Simulation summary

We ran r2SCAN+rVV10 on orthorhombic Y₂GaBi (space group Cmcm) and found that its E_f is -0.9 eV/atom.

When orthorhombic SrTm₂O₄ (space group Pnma) is calculated with r²SCAN, the constant-volume specific heat (Cv, 298 K) is 0.297 J g⁻¹ K⁻¹.

We ran G0W0 from r2SCAN, with spin-orbit coupling where it matters, at 300 K on tetragonal Ag₂Hg₅GeS₈ (space group I4̄m2) (start: r²SCAN, carriers: electrons) and found that its n-type DOS effective mass md* at the G₀W₀ level is 0.13 m0.

We ran r2SCAN with HSE06 band edges on N incorporated on the O sublattice (NO) in triclinic SmBO₃ (site 2i at 0.38 0.83 0.8) and found that its zero-phonon line energy E_ZPL for capture of an electron by the defect with charge 0 is 4.56 eV, its lattice relaxation energy for electron capture by the 0 charge state is 1.27 eV, its mean phonon energy Eph for capture of an electron by the 0 charge state is 73 meV, its lower bound on the electron–phonon coupling strength (Huang–Rhys S) for electron capture at defect charge 0 is 17.3, its classical ΔEb for nonradiative electron capture at charge 0 is 2.12 eV and its emission peak energy for radiative electron capture in charge state 0 is 3.29 eV.

When a sheet of Tl2O2ClBr (space group Pmm2) (3 layers) is calculated with SevenNet-0+D3(BJ) (machine-learned potential), the cleaving energy is 0.2 J m-2.

We ran r2SCAN+SOC on tetragonal Ba₃SnS₅ (space group I4/mcm) and found that its valence-band spin splitting is 0.00 meV, its α (VB spin splitting) is 0.00 eV Å, its conduction-band spin splitting is 0.00 meV and its linear spin-splitting coefficient of the conduction band is 0.00 eV Å.

We ran HSE on orthorhombic Y₂UPuO₈ (space group Pmmm) and found that its calculated minimum direct band gap is 2.66 eV.

When cubic Co₇Ir (space group Fm3̄m) is calculated with r²SCAN, the E_f is 0.0 eV/atom.

When monoclinic CaLa₃Y₂Te₆ (space group C2/m) is calculated with r2SCAN+rVV10, the density of states at the Fermi level with spin-orbit coupling is 0.60 per eV per atom.

When monoclinic K₂MgPt₂O₆ (space group C2/m) is calculated with r²SCAN, the energy above the hull (EAH) is 0.0 meV/atom, the cohesion energy is 4.38 eV/atom, the theoretical density is 6.46 g/cm^3 and the DFT+SOC formation energy is -1.500 eV/atom.

We ran r²SCAN on AlB2N3 (space group P63mc) (-1.5% biaxial strain in the (0001) plane) and found that its atomic volume is 7 Å3/atom.

When rhombohedral ordered AlP₀.₅As₀.₅ (space group R3m) (-2.4% biaxial strain in the (10-10) plane) is calculated with r2SCAN+D3(BJ), the calculated lowest direct band-gap energy E_dir is 2.428 eV.

We ran HSE06+D3(BJ) on a sheet of Sb6S2Se2Te5 (space group C2/m) (1 layer) (remark: doubtful: this k-mesh is coarse for a metal) and found that its E_vac − E_CBM is 4.3 eV.

When Ba2Mn3CuSb3Te (space group P4/nmm) is calculated with HSE, the calculated minimum direct band gap is 0.86 eV and the calculated E_gap with SO coupling is 0.74 eV.

We ran DFT-LDA on tetragonal TaNbPd (space group P4/nmm) (-4.5% biaxial strain in the (001) plane, other dimensions held) and found that its near-Fermi-level density of states (DOS, window half-width ≈ 0.2 eV) is 0.675 states/eV per atom.

We ran r2SCAN+rVV10 on orthorhombic K₄Sb₃ (space group Cmcm) and found that its E_f is -0.6 eV/atom.

We ran the study of adsorption in BEEF-vdW (on RPBE's structures) on a (0001)-oriented rhombohedral Nb₇Co₆ surface (space group R3̄m) and found that its BEEF-vdW error estimate for E_ads(H) is 0.07 eV, its σ(E_ads) of OH from the BEEF-vdW ensemble is 0.17 eV and its standard deviation of E_ads(H) − E_ads(OH) over the BEEF-vdW ensemble is 0.14 eV.

We ran r2SCAN+rVV10 on orthorhombic Ca₃SnSe₄ (space group Cmmm) and found that its shear modulus G is 33.4 GPa, its E-modulus is 83.1 GPa, its Poisson's ratio (μ) is 0.24, its theoretical density is 4.37 g/cm^3, its bulk modulus is 54.0 GPa and its universal anisotropy is 0.83.

We ran r²SCAN on tetragonal TaNb₂Ru (space group P4/mmm) and found that its E_f is -0.2 eV/atom.

When hexagonal Na₂LiP (space group P6₃/mmc) is calculated with r²SCAN, the hole effective mass mh* in the (001) plane is 0.81 m0 and the hole effective mass along the c axis is 27 m0.

When Cs2HgSe2 (space group Pbam) is calculated with r2SCAN+rVV10, the bulk-to-shear modulus ratio is 2.36, the longitudinal elastic wave velocity (vl) is 2.19 km/s, the speed of sound (transverse waves) is 1.14 km/s, the average sound velocity is 1.28 km/s, the θD is 111 K and the minimum lattice thermal conductivity is 0.21 W/mK.

We ran MS0 on tetragonal TaNb₂Al (space group P4/mmm) and found that its E_f is -0.2 eV/atom.

When Np4Ru7Ge6 (space group Im-3m) is calculated with r²SCAN, the saturation magnetization is 0.45 T and the spin polarization P at the Fermi energy is 16 %.

When monoclinic La₃Pd₄Ag₂ (space group C2/m) is calculated with r²SCAN, the ε2 at 0.5 eV excluding the intraband (Drude) term is 75, the ε2 at 0.75 eV excluding the intraband (Drude) term is 53, the ε2 at 1 eV excluding the intraband (Drude) term is 32, the ε2 at 1.25 eV excluding the intraband (Drude) term is 21, the ε2 at 1.5 eV excluding the intraband (Drude) term is 17 and the ε2 at 2 eV excluding the intraband (Drude) term is 13.

When Sb incorporated on the Se sublattice (SbSe) in triclinic Nb₂Se₉ (space group P1̄) (site 2i at 0.08 0.84 0.17) is calculated with HSE, the (0/-1) charge transition level above the VBM is 0.63 eV and the (0/-1) charge transition level below the CBM is 0.85 eV.

When electrons in Ag6Mo2O7ClF3 (space group P3m1) is calculated with r2SCAN+SOC, the 900 K Seebeck coefficient when doped to 1e+18 carriers per cubic centimeter is -621 μV K⁻¹, the 900 K Seebeck coefficient when doped to 1e+19 carriers per cubic centimeter is -423 μV K⁻¹, the 900 K Seebeck coefficient when doped to 1e+20 carriers per cubic centimeter is -231 μV K⁻¹ and the 900 K Seebeck coefficient when doped to 1e+21 carriers per cubic centimeter is -71 μV K⁻¹.

When a (110)-oriented monoclinic Hf₈C₂N₃ surface (space group C2/m) (11.0 Å film) is calculated with HISS, the calculated bandgap is 0.0 eV.

We ran r2SCAN+rVV10 on Sn2Se3 (space group P-3m1) and found that its mean atoms-in-molecules (AIM) charge on Sn is 1.09 e and its mean atoms-in-molecules (AIM) charge on Se is -0.72 e.

When orthorhombic GaTiSe₃ (space group Pnma) is calculated with r2SCAN+rVV10, the E_f is -1.0 eV/atom.

When tetragonal Ni₉Ge₂As (space group P4/mmm) is calculated with r²SCAN, the lightness (L*) is 85, the a* coordinate in CIELAB color space is 0.00, the CIE 1976 b* coordinate is 9 and the C*ab is 9.

When monoclinic Ba₂SiTe₂Se₂ (space group P2₁/m) (at 600 K) is calculated with r2SCAN+rVV10, the lattice thermal conductivity along the a axis within a single 100 nm grain is 0.44 W/mK, the κL along b in a single 100 nm grain is 0.63 W/mK and the grain-interior phonon thermal conductivity parallel to c at 100 nm grain size is 0.49 W/mK.

We ran r²SCAN on a neutral N vacancy in V2W10N13 (space group Pmm2) (N-rich) and found that its defect formation energy is 0.8 eV.